[r2SCAN with HSE06 band edges] CaZr(SO4)3 (R3c), Zr on Ca's site, in the growth that favours it most (remark: further charges may be stable): defect formation energy of the +2 charge state for EF at the valence band edge = -5.66 eV
[r2SCAN with HSE06 band edges] cubic carbon (Fd-3m), silver on a lattice site (AgC), in the growth that favours it most: defect formation energy of the +3 charge state for EF at the valence band edge = 12.99 eV, defect formation energy of the +2 charge state for EF at the valence band edge = 12.37 eV, defect formation energy of the +1 charge state for EF at the valence band edge = 12.98 eV, defect formation energy of the 0 charge state for EF at the valence band edge = 15.04 eV, defect formation energy of the -1 charge state for EF at the valence band edge = 18.13 eV, defect formation energy of the -2 charge state for EF at the valence band edge = 22.67 eV